Calculated properties

formula	space group	case	theory	remark	energy of formation [eV]
ScMn6Sn6	P6/mmm	neutral Sc monovacancy, scandium chemical potential at its upper limit	r2SCAN	-	2.0
CaHf4N6	C2/m	neutral N vacancy, N-rich	r2SCAN	-	4.0
Y4In2O	P21/m	neutral In vacancy, site 2e at 0.69 0.25 0.03, In-rich	r2SCAN	-	2.4
NbMo3Se8	P-6m2	neutral Se monovacancy (site 4 of 4), 36-atom supercell, referenced to the pure elements	LDA	doubtful: it includes the strain energy of another functional's geometry	3.5
Ca4Ni3Bi8	P-4m2	neutral Bi vacancy (site 1 of 4), 30-atom cell, from the pure elements	MACE-MPA-0 (machine-learned potential)	-	1.1
Y2Se3	C2/m	neutral Y monovacancy (site 1 of 3), 30-atom supercell, Se-rich conditions	r2SCAN	-	3.6
CdZnTe2	R3m	neutral Zn vacancy, Zn-rich	r2SCAN+rVV10	-	2.4
ZrNiCu	Cmcm	neutral Cu vacancy, Cu-rich	r2SCAN	-	1.6
In7P4Sb3	P1	neutral In-on-P antisite defect (site 3 of 4), 28-atom supercell, referenced to the pure elements	MS0	doubtful: it includes the strain energy of another functional's geometry	1.8
Ti8Sn	I4/mmm	neutral Ti monovacancy (next to 1 Sn and 11 Ti), 27-atom supercell, Sn-rich conditions	PBEsol	-	2.3
LaCu2Bi2S2O4	I4/mmm	neutral S monovacancy, 33-atom supercell, referenced to the pure elements	r2SCAN+D3(BJ)	-	1.8
W3MoS7Se	Pm	neutral W-on-S antisite defect (site 5 of 7), 24-atom supercell, referenced to the pure elements	rVV10	-	6.3
NiV2O6	P-1	neutral Ni monovacancy, under Ni-rich conditions, 2i site with fractional coordinates 0.01, 0.01, 0.67	r2SCAN+U	-	5.3
YRh4Ga2Al	R-3m	neutral Rh-on-Ga antisite defect, 32-atom supercell, referenced to the pure elements	SOGGA	doubtful: it includes the strain energy of another functional's geometry	1.9
LaIrGe	P6_3/mmc	neutral interstitial H, 24-atom supercell, referenced to the pure elements	OFR2	doubtful: it includes the strain energy of another functional's geometry	-0.4
ZrCoC	P-62m	neutral Co vacancy, 27-atom cell, from the pure elements	r2SCAN+rVV10	doubtful: it includes the strain energy of another functional's geometry	0.3
Ti8PdSi2Sb4	C2	neutral interstitial O, 30-atom supercell, referenced to the pure elements	MACE-MPA-0 (machine-learned potential)	-	-2.6
RbAgHfTe3	Cmcm	neutral Ag monovacancy, silver chemical potential at its upper limit	r2SCAN+rVV10	-	-0.1
Nb13W3	Amm2	neutral Nb vacancy (site 2 of 7), 32-atom cell, Nb-rich	r2SCAN	-	3.0
Fe3Al13	R3c	neutral Al monovacancy, 18b site (0.03, 0.18, 0.33), under Al-rich conditions	r2SCAN	-	0.5
Ta4CuGa	P4/mcc	neutral Cu-on-Ga antisite defect, 24-atom supercell, referenced to the pure elements	PBEsol	-	0.8
FeB2O4	P21/c	neutral O vacancy, O-rich	r2SCAN	-	6.1
ZrNbCN	Pmm2	neutral Nb monovacancy (next to 4 C and 2 N), 32-atom supercell, referenced to the pure elements	r2SCAN	-	4.0
BaTi4O6	P4/mmm	neutral Ti monovacancy (4-fold site), 33-atom supercell, referenced to the pure elements	r2SCAN	-	2.9
Pb3SnS4	R-3m	neutral interstitial Sn, 32-atom supercell, referenced to the pure elements	r2SCAN	-	3.0
PdCu4	P4_2/m	neutral Cu monovacancy, copper-rich environment, lattice site 2f at (x, y, z) = (0.5, 0.5, 0.25)	r2SCAN	-	1.1
ordered Ta0.375Nb0.625P	Amm2	neutral Ta monovacancy (site 1 of 2), 32-atom supercell, referenced to the pure elements	HSE06	-	5.0
LaRh3Si2	Imma	neutral La monovacancy, lanthanum chemical potential at its upper limit	r2SCAN	-	3.8
WPd6Zn	P4/mmm	neutral Pd vacancy (next to 8 Pd, 2 W and 2 Zn), 32-atom cell, from the pure elements	HSE06	doubtful: it includes the strain energy of another functional's geometry	2.2
TiIr4Zn2Ga	P4/mmm	neutral Ti vacancy, 32-atom cell, from the pure elements	MACE-MPA-0 (machine-learned potential)	-	4.5
CoAgCu5	I4mm	neutral Cu monovacancy (site 1 of 5), 35-atom supercell, referenced to the pure elements	PBEsol	-	1.5
Hg2ZnSe3	Cc	neutral Se monovacancy, selenium chemical potential at its upper limit	r2SCAN+rVV10	-	1.6